DFT results

Task: estimate the r²SCAN+U result for MnV2TeO7 (P-1).
Answer: net moment per formula unit 7.00 μB

Task: estimate the r2SCAN meta-GGA result for Sc₃Hf₂Co₂ (#12).
Answer: total magnetic moment 0.00 μB/formula unit